{"compound": "Cs2HgCl2F2", "space_group": "I4/mmm, no. 139", "method": "r2SCAN+rVV10", "energy above hull [meV/atom]": 0.0, "cohesive energy [eV/atom]": 3.09, "density [g/cm³]": 5.10, "formation energy with spin-orbit coupling [eV/atom]": -2.128}
{"compound": "Zr3TaN", "space_group": "Pm-3m", "method": "DFT (r2SCAN)", "density of states within about 0.2 eV of the Fermi level [states/eV per atom]": 0.584, "shear modulus (Hill average) [GPa]": 87.27, "Young's modulus (Hill average) [GPa]": 222.0, "elastic constant C11 [GPa]": 252.1, "elastic constant C12 [GPa]": 117.2, "elastic constant C44 [GPa]": 103.7}
{"compound": "SrPdWO6", "space_group": "P312, no. 149", "method": "DFT (r2SCAN)", "volume [Å³/atom]": 14.0}
{"compound": "ScSb3Te6", "space_group": "C2/m, no. 12", "method": "r2SCAN+rVV10", "calculated band gap [eV]": 0.61}
{"compound": "CaAl2F8", "space_group": "C2/c", "method": "r2SCAN shifted to the HSE06 gap", "refractive index at long wavelengths": 1.38, "electronic permittivity": 1.91, "refractive index at 589 nm": 1.39, "birefringence at long wavelengths": 0.027, "birefringence at 589 nm": 0.027, "Abbe number": 130}
{"compound": "GdAlO3 perovskite", "space_group": "Pnma", "system": "(100) surface, 8.0 Å film", "method": "SevenNet-l3i5 (machine-learned potential)", "surface energy [J/m2]": 1.33}
{"compound": "Ca2TiPt4Si3", "space_group": "P-4m2, no. 115", "method": "DFT (r2SCAN)", "formation energy [eV/atom]": -1.03}
{"compound": "wurtzite gallium nitride", "system": "Sn_Ga-Mn_Ga", "method": "hybrid DFT (HSE06)", "remark": "shallow levels aren't counted", "highest stable charge [e]": 2, "lowest stable charge [e]": 0}
{"compound": "orthorhombic MnCoSi", "system": "dilute limit of Se doping", "method": "DFT (r2SCAN)", "remark": "it replaces Si", "heat of solution at saturation [eV]": 2.42, "change of volume [Å³ per solute atom]": 4.2}
{"compound": "Ca6SnS8", "space_group": "Fm-3m", "method": "DFT (PBEsol)", "mean electron effective mass [m_e]": 0.33}
{"compound": "Sr3WN4", "space_group": "Pmn21, no. 31", "method": "r2SCAN shifted to the HSE06 gap", "refractive index at long wavelengths": 2.20, "electronic permittivity": 4.84, "refractive index at 589 nm": 2.30, "birefringence at long wavelengths": 0.032, "birefringence at 589 nm": 0.041, "Abbe number": 16}
{"compound": "Al2TaNbO8", "space_group": "P2, no. 3", "method": "DFT (PBEsol)", "remark": "doubtful", "hole mass (harmonic mean over directions) [m_e]": 1.549}
{"compound": "CuH10C10P2O2I", "space_group": "C2, no. 5", "system": "free carriers (electrons)", "method": "HSE06 + SOC", "Seebeck coefficient at 600 K (doping 1e+18 per cm³) [μV/K]": -712, "Seebeck coefficient at 600 K (doping 1e+19 per cm³) [μV/K]": -514, "Seebeck coefficient at 600 K (doping 1e+20 per cm³) [μV/K]": -315, "Seebeck coefficient at 600 K (doping 1e+21 per cm³) [μV/K]": -116}
{"compound": "GdCu3Fe4O12", "space_group": "Im-3", "method": "r2SCAN+U", "bulk modulus [GPa]": 210}
{"compound": "C8H9F2N3O4", "space_group": "P21", "method": "r2SCAN+rVV10", "elastic constant (C11) [GPa]": 20.0, "elastic constant (C12) [GPa]": 10.1, "elastic constant (C13) [GPa]": 15.7, "elastic constant (C22) [GPa]": 28.6, "elastic constant (C23) [GPa]": 17.2, "elastic constant (C33) [GPa]": 47.1}
{"compound": "Ti2GaN", "space_group": "P63/mmc", "system": "dilute Cu solute", "method": "DFT (r2SCAN)", "heat of solution of Cu [eV]": 0.35, "heat of solution of Cu at saturation [eV]": 0.35, "change of volume by one atom of Cu [Å³]": -0.8, "excess of the heat at saturation over that from the element [eV]": 0.00}
{"compound": "NiV2O6·4H2O", "space_group": "C2/c, no. 15", "method": "r2SCAN+U", "remark": "elastically unstable", "elastic constant (C46) [GPa]": -14.7}
{"compound": "Sr4CaAu5", "space_group": "P4/mmm, no. 123", "method": "DFT (r2SCAN)", "permittivity at 633 nm (ε1)": -4.3, "permittivity at 633 nm (ε2)": 4.6}
{"compound": "Lu3O", "space_group": "P63/mcm, no. 193", "system": "(10-10) biaxial strain, ε = +1.6%", "method": "hybrid DFT (HSE06)", "volume [Å³/atom]": 22.5}
{"compound": "C16H16ClNO2S2", "space_group": "Pc, no. 7", "method": "r2SCAN+rVV10", "mean Bader basin volume (C) [Å³]": 8.9, "mean Bader basin volume (H) [Å³]": 6.3, "mean Bader basin volume (O) [Å³]": 16.1, "mean Bader basin volume (N) [Å³]": 10.5, "mean Bader basin volume (S) [Å³]": 27.3, "mean Bader basin volume (Cl) [Å³]": 29.7}
{"compound": "MnFe", "space_group": "Cmcm", "method": "MEAM (force field)", "volume [Å³/atom]": 12.2}
{"compound": "Sr2Zn3InAl4", "space_group": "P-4m2, no. 115", "method": "DFT (r2SCAN)", "volume [Å³/atom]": 21.6}
{"compound": "C40H26K2O8", "space_group": "C2/c, no. 15", "method": "r2SCAN+rVV10", "field gradient Vzz (K) [×10²¹ V/m²]": -2.39, "field gradient's asymmetry (K)": 0.09, "quadrupole coupling size (K) [MHz]": 3.48, "highest NQR line (K) [MHz]": 1.74}
{"compound": "Sc6MnGa5", "space_group": "Immm", "method": "DFT (r2SCAN)", "plasma frequency [eV]": 3.10, "rms Fermi velocity [×10⁵ m/s]": 3.24, "resistivity times mean free path [×10⁻¹⁶ Ω m²]": 19.2, "lowest plasma frequency [eV]": 2.91, "highest plasma frequency [eV]": 3.20, "resistivity times mean free path along best axis [×10⁻¹⁶ Ω m²]": 17.5}